{"formula": "trigonal Cd2SnS2Te", "sg": "P3m1, no. 156", "case": "on the lattice of Cd2ZnS2Te", "xc": "r²SCAN", "wavenumber of the lowest-lying optical phonon at the Brillouin zone centre (negative if imaginary) [cm-1]": -45.08}
{"formula": "tetragonal AlSb2O4Br", "sg": "P4/mmm, no. 123", "xc": "GGA-PBEsol", "wavenumber of the lowest-lying optical phonon at the Brillouin zone centre (negative if imaginary) [cm-1]": -104.9, "relative permittivity εr (electronic contribution, averaged over directions)": 6.512, "photon energy at which the absorption coefficient reaches 10 μm⁻¹ [eV]": 2.980, "R at 589 nm [%]": 23.70, "real part of the complex refractive index at 589 nm": 2.896, "k at 589 nm": 0.067}
{"formula": "rhombohedral Mg2Cd2BeTe5", "sg": "R3m, no. 160", "xc": "GGA-PBEsol", "wavenumber of the lowest-lying optical phonon at the Brillouin zone centre (negative if imaginary) [cm-1]": 21.42, "κ_lat ⊥ c at 300 K [W/(m K)]": 3.791, "relative permittivity εr (electronic contribution, averaged over directions)": 7.171, "orientationally averaged refractive index in the long-wavelength limit": 2.678}
{"formula": "monoclinic AgSb3O6", "sg": "P2/m, no. 10", "xc": "MACE-MPA-0 (machine-learned potential)", "wavenumber of the lowest-lying optical phonon at the Brillouin zone centre (negative if imaginary) [cm-1]": -189.1}
{"formula": "orthorhombic CaYGaSi", "sg": "Amm2, no. 38", "xc": "GGA-PBEsol", "wavenumber of the lowest-lying optical phonon at the Brillouin zone centre (negative if imaginary) [cm-1]": 119.3, "electron-phonon coupling parameter": 0.441, "mean free path of electrons at 300 K [nm]": 3.768}
{"formula": "trigonal TaNb6MoC4", "sg": "P3m1, no. 156", "xc": "PET-OMAD-S (machine-learned potential)", "wavenumber of the lowest-lying optical phonon at the Brillouin zone centre (negative if imaginary) [cm-1]": 30.40}
{"formula": "AlB2-type scandium diboride", "case": "+0.8% biaxial strain in the (0001) plane", "xc": "GGA-PBEsol", "wavenumber of the lowest-lying optical phonon at the Brillouin zone centre (negative if imaginary) [cm-1]": 424.6}
{"formula": "rhombohedral TlIF6", "sg": "R-3m, no. 166", "xc": "PET-MAD-S 1.6 (machine-learned potential)", "wavenumber of the lowest-lying optical phonon at the Brillouin zone centre (negative if imaginary) [cm-1]": -85.53}
{"formula": "SrAlInSnO6", "sg": "R3", "case": "-2% biaxial strain in the (11-20) plane", "xc": "GGA-PBEsol", "wavenumber of the lowest-lying optical phonon at the Brillouin zone centre (negative if imaginary) [cm-1]": 109.5, "relative permittivity εr (electronic contribution, averaged over directions)": 3.512, "orientationally averaged refractive index in the long-wavelength limit": 1.874}
{"formula": "trigonal TaNbC", "sg": "P31m, no. 157", "xc": "SevenNet-0 (machine-learned potential)", "wavenumber of the lowest-lying optical phonon at the Brillouin zone centre (negative if imaginary) [cm-1]": 85.66}
{"formula": "orthorhombic Mo3Cr", "sg": "Immm, no. 71", "xc": "MACE-MPA-0 (machine-learned potential)", "wavenumber of the lowest-lying optical phonon at the Brillouin zone centre (negative if imaginary) [cm-1]": 141.5}
{"formula": "tetragonal NbTi2Ru3", "sg": "P4/mmm, no. 123", "xc": "GGA-PBEsol", "wavenumber of the lowest-lying optical phonon at the Brillouin zone centre (negative if imaginary) [cm-1]": 105.3}
{"formula": "CaZnGa2Al", "sg": "I-4m2", "case": "+3% biaxial strain in the (001) plane", "xc": "HSE", "wavenumber of the lowest-lying optical phonon at the Brillouin zone centre (negative if imaginary) [cm-1]": 75.56}
{"formula": "tetragonal SrLa2Te2F4", "sg": "I4/mmm, no. 139", "xc": "SevenNet-0+D3(BJ) (machine-learned potential)", "wavenumber of the lowest-lying optical phonon at the Brillouin zone centre (negative if imaginary) [cm-1]": 52.78}
{"formula": "trigonal HfAs2O6F2", "sg": "P-3m1, no. 164", "xc": "r²SCAN+D3(BJ)", "wavenumber of the lowest-lying optical phonon at the Brillouin zone centre (negative if imaginary) [cm-1]": -40.50}
{"formula": "tetragonal BaInGa3", "sg": "I-4m2, no. 119", "case": "+2% biaxial strain in the (001) plane", "xc": "HSE", "wavenumber of the lowest-lying optical phonon at the Brillouin zone centre (negative if imaginary) [cm-1]": 42.41}